Computed values

Q: What does r²SCAN + spin-orbit coupling give for Pd4Pt4Au (I4/mmm)?
A: The spin-only saturation magnetization μ₀M_s is 0.23 T.

Q: What does r²SCAN + spin-orbit coupling give for Eu2Mg(BO3)2 (C2/m)?
A: The spin-only saturation magnetization μ₀M_s is 1.32 T.

Task: estimate the r²SCAN + spin-orbit coupling result for La2CoCuAu (Cmcm).
Answer: spin-only saturation magnetization μ₀M_s 0.10 T

Q: What does r²SCAN + spin-orbit coupling give for V3Ru2Rh (P4/mmm)?
A: The spin-only saturation magnetization μ₀M_s is 0.50 T.